With r2SCAN+rVV10, we obtain for titanium disilicide (001) [Fddd] deposited on rhombohedral KDyS2(0001) a shortest interatomic distance across the interface of 3.55 Å and an interface dipole potential of 1.73 eV.
With DFT-r2SCAN, we obtain for GaAl2B2N5 [Cm] ([001], [010] shear strain component = +5.4%) (remark: without LO-TO splitting) a highest-frequency Γ mode without LO–TO splitting of 1017 cm^-1.
With DFT-r2SCAN, we obtain for alpha-zirconium oxide phosphate a square root of the per-axis mean-square displacement (MSD) of Zr at 0 K of 0.033 Å, a square root of the per-axis mean-square displacement (MSD) of P at 0 K of 0.039 Å and a square root of the per-axis mean-square displacement (MSD) of O at 0 K of 0.059 Å.
With DFT-r2SCAN, we obtain for Ti2NbC [C2/m] a r2SCAN square-wire resistivity ρ (w = 8 nm, T = 300 K, any SOC correction included) of 31.3 μΩ·cm, an electron transport relaxation time τtr at 300 K (Drude model, r2SCAN, incl. any SOC correction) of 6.3 fs, a phonon-limited resistivity at 77 K from the Ziman formula (r2SCAN, including any spin-orbit correction) of 6.87 μΩ·cm, a plasma frequency ωp (r²SCAN, with any spin-orbit correction) of 4.24 eV, a phonon-limited (1/ρ)(dρ/dT) at T = 300 K of 0.374 % per K and a resistivity along the most resistive direction divided by that along the least resistive (r²SCAN, any spin-orbit correction included) of 3.14.
Calculations on Zr7TiCo2Ag6 [I4mm] with PBEsol+DMFT yield a maximum PM-phase persistent d-shell moment of 0.584 Bohr magnetons, a largest instantaneous d-shell moment m_inst of 1.660 Bohr magnetons and a m*/m_band of 1.270.
With HSE06 + SOC, we obtain for valence-band holes in strontium zirconate (SrZrO3) [Cmcm] a peak relaxation-time-normalized power factor at 300 K of 15 ×10¹⁰ W/(m K² s) and a peak relaxation-time-normalized power factor at 600 K of 38 ×10¹⁰ W/(m K² s).
Calculations on CuAu-ordered copper indium sulfide (-1% (001) biaxial strain) with BEEF-vdW yield a strain energy per atom of 1.053 meV per atom and an avg. in-plane stress (+ = tension) of -0.717 GPa.
With r2SCAN with HSE06 band edges, we obtain for the point defect V_O in zinc selenite (ZnSeO3) [Pnma] (defect on 8d at 0.19, 0.08, 0.37, under the growth conditions where it forms most easily) (remark: further charges may be stable) a formation energy E_f of the defect with charge +2 for a Fermi level at the top of the valence band of -2.12 eV, a formation energy E_f of the defect with charge +1 for a Fermi level at the top of the valence band of -0.52 eV, a formation energy E_f of the defect with charge 0 for a Fermi level at the top of the valence band of 1.50 eV, a formation energy E_f of the defect with charge -1 for a Fermi level at the top of the valence band of 5.27 eV and a formation energy E_f of the defect with charge -2 for a Fermi level at the top of the valence band of 8.13 eV.
Calculations on the point defect V_N in ZnGa3ON3 [P1] (site 1a: 0.15 0.33 0.44) with r2SCAN with HSE06 band edges (remark: further charges may be stable) yield a number of unpaired electrons per defect of charge +3 of 0.00, a number of unpaired electrons per defect of charge +1 of 0.00 and a number of unpaired electrons per defect of charge 0 of 1.
Calculations on Zr3RhPt2ZnAl2 [Amm2] with DFT-r2SCAN yield a zz component of the Rh electric-field-gradient tensor in its principal axis system of 6.63 ×10²¹ V/m², an electric field gradient asymmetry η at the rhodium nucleus of 0.42, a zz component of the Zn electric-field-gradient tensor in its principal axis system of 1.58 ×10²¹ V/m², an electric field gradient asymmetry η at the zinc nucleus of 0.02, a magnitude of CQ(Zn) of 4.67 MHz and a Zn NQR frequency ν_NQR (highest line) of 1.40 MHz.
With DFT-r2SCAN, we obtain for Zn2GaSiAs4 [I-42m] an average QTAIM atomic volume of Zn of 15.9 Å^3, an average QTAIM atomic volume of Ga of 16.6 Å^3, an average QTAIM atomic volume of Si of 13.8 Å^3 and an average QTAIM atomic volume of As of 28.3 Å^3.
Calculations on the point defect Mg_i in Mg2(SeO3)F2 [Pnma] with DFT-HSE06 (remark: further charges may be stable) yield a (2+/0) CTL above the VBM of 3.58 eV and a (2+/0) CTL below the CBM of 3.23 eV.